Computed values

Crystal  Symmetry  System  Functional  Remark  Result  experiment
TiRu₂Si  P4/mmm, #123  -  DFT (r2SCAN)  -  free-carrier plasma energy without interband screening 1.48 eV; smallest principal value of unscreened ħω_p 1.42 eV; lowest plasmon energy 19.58 eV; interband absorption edge 0.47 eV; solar-weighted absorptance of an optically thick sample 47 %; T_vis of a 10 nm film 16 %  -
SnBaSi₃O₉  P6̄c2, #188  vacant Ba site (VBa)  r2SCAN with HSE06 band edges  further charges may be stable  zero-phonon line energy E_ZPL for capture of an electron by the defect with charge -1 3.79 eV; Franck–Condon shift for electron capture at charge -1 1.41 eV; average phonon energy for electron capture in charge state -1 77 meV; lower bound on the electron–phonon coupling strength (Huang–Rhys S) for electron capture at defect charge -1 18.4; classical barrier for nonradiative electron capture in the -1 charge state 1.00 eV; emission maximum assuming radiative electron capture by a center of charge -1 2.38 eV  -
K₂YCO₇P  P2₁/m, #11  -  DFT (r2SCAN)  -  hole band mass in a direction inclined at 19° to [001] 43 m_e  -
BSeF  P3m1, #156  -  r2SCAN+rVV10  -  upper limit of the phonon spectrum 1284 cm-1; ωLO,max at Γ 1284 cm-1; average phonon frequency ⟨ω⟩ 394 cm-1; Debye temperature from the mean phonon frequency 755 K; max. phononic bandgap width 451 cm-1; E_ZPE 73.2 meV/atom  -
AlZnAsSe  R3m, #160  -  BEEF-vdW  -  hole effective mass mh* harmonically averaged over directions 0.239 m_e; isotropic shear modulus μ (Hill approximation) 33.17 GPa; modulus of elasticity (Hill average) 83.89 GPa; C11 109.6 GPa; C12 36.88 GPa  -
YMg3Zn  P21/m  -  DFT (r2SCAN)  -  zz component of the Y electric-field-gradient tensor in its principal axis system 5.06 ×10²¹ V/m²; Y quadrupolar asymmetry parameter ηQ 0.92; zz component of the Zn electric-field-gradient tensor in its principal axis system -1.42 ×10²¹ V/m²; Zn quadrupolar asymmetry parameter ηQ 0.77; absolute value of the nuclear quadrupole coupling constant of zinc 4.19 MHz; position of the highest-frequency peak in the zinc NQR spectrum 1.15 MHz  -
SrSb₂O₇B₂  P6₃/m, #176  -  G0W0 with spin-orbit coupling  -  calculated bandgap 4.8 eV  -
AlS (aluminum monosulfide)  R3m, #160  -  r2SCAN+rVV10  -  formation energy -1.0 eV atom⁻¹  -
CuAl2-type NiTa₂  -  using the Ta₂Si cell parameters  DFT (LDA)  -  calculated bandgap 0.0 eV  unstrained NiTa2 (C16, I4/mcm): band gap 0 eV (a metal, no gap)
VCs₂Cl₄  I4/mmm, #139  -  r2SCAN+U+rVV10 shifted to the HSE06 gap  -  direct absorption onset at α = 1 μm⁻¹ 5.44 eV; calculated absorption edge offset above Eg 1.38 eV; direct absorption onset at α = 10 μm⁻¹ 5.63 eV; α at 589 nm (direct transitions only) 0.00 per μm; ideal PCE at 0.5 μm absorber thickness (direct transitions only) 0.0 %  -
cubic silver oxide  -  electron transport  HSE06 with spin–orbit coupling  -  thermoelectric power (TEP) at 600 K with doping of 1e+18 per cubic centimetre -500 uV/K; thermoelectric power (TEP) at 600 K with doping of 1e+19 per cubic centimetre -304 uV/K; thermoelectric power (TEP) at 600 K with doping of 1e+20 per cubic centimetre -129 uV/K  -
Ir₂RhZr₃  Immm, #71  -  DFT (r2SCAN)  -  average interband ε₂ between 800 and 2500 nm 32  -
Y₄GeO₈  Pnma, #62  vacant Ge site (VGe), under the most favorable growth conditions for the defect  r2SCAN with HSE06 band edges  -  formation energy (charge +2, Fermi level at VBM) 3.07 eV; formation energy (charge +1, Fermi level at VBM) 3.61 eV; formation energy (charge 0, Fermi level at VBM) 4.42 eV; formation energy (charge -1, Fermi level at VBM) 6.25 eV; formation energy (charge -2, Fermi level at VBM) 7.59 eV; formation energy (charge -3, Fermi level at VBM) 9.94 eV  -
Al2NP  P3m1  -0.8% biaxial strain in the (11-20) plane  mBJ  -  calculated bandgap 0.3 eV  -
Al₄CuNiMo₂  Amm2, #38  -  PET-OMat-S (machine-learned potential)  -  lowest optical phonon frequency at Γ (imaginary shown as negative) 64.36 cm-1  -
YWB4  Pbam  -  DFT (r2SCAN)  -  avg. on-site spring constant k of Y 204 N/m; avg. on-site spring constant k of W 426 N/m; avg. on-site spring constant k of B 253 N/m  -
CuYTe₂  P3m1, #156  -  r2SCAN+rVV10 shifted to the HSE06 gap  -  refractive index extrapolated to infinite wavelength 3.16; high-frequency dielectric constant 9.99; refractive index n (λ = 589 nm) 4.51; Δn(λ → ∞) 0.008; birefringence at 589 nm 0.541; direct absorption onset at α = 1 μm⁻¹ 2.10 eV  -
ScOCl (scandium oxychloride)  C2/m, #12  -  HSE06+D3(BJ)  -  calculated bandgap 5.7 eV  -
SiO₂(001) [I4̄2d]/defect chalcopyrite ZnAl₂Se₄(100)  -  -  r2SCAN+rVV10  -  shortest distance across the interface 1.72 angstrom  -
GaLi₂K₃F₉  P3̄m1, #164  -  DFT (r2SCAN)  -  μ_0M_s 0.063 T; spin polarisation P(EF) -100 %  -
Pb2GaSbS5  Cmc21  -  DFT (r2SCAN)  -  zz component of the Ga electric-field-gradient tensor in its principal axis system -3.55 ×10²¹ V/m²; Ga quadrupolar asymmetry parameter ηQ 0.13; absolute value of the nuclear quadrupole coupling constant of gallium 14.7 MHz; position of the highest-frequency peak in the gallium NQR spectrum 7.36 MHz; zz component of the Sb electric-field-gradient tensor in its principal axis system -16.6 ×10²¹ V/m²; Sb quadrupolar asymmetry parameter ηQ 0.08  -
BaTiO₃ (barium titanate)  C222₁, #20  Sm atom occupying a Ba lattice site (SmBa), 8c site at fractional coordinates (0.01, 0.33, 0.1), growth optimized for forming this defect  r2SCAN with HSE06 band edges  further charges may be stable  formation energy (charge +1, Fermi level at VBM) -3.07 eV  -
InBi₂LiO₆  R3, #146  -  r2SCAN shifted to the HSE06 gap  -  refractive index extrapolated to infinite wavelength 2.40; high-frequency dielectric constant 5.78; refractive index n (λ = 589 nm) 3.07; Δn(λ → ∞) 0.048; birefringence at 589 nm 0.000; direct absorption onset at α = 1 μm⁻¹ 2.21 eV  -
AlCuTi  Imma, #74  -  hybrid DFT (HSE06)  doubtful: it includes the strain energy of another functional's geometry  formation energy -0.4 eV atom⁻¹  -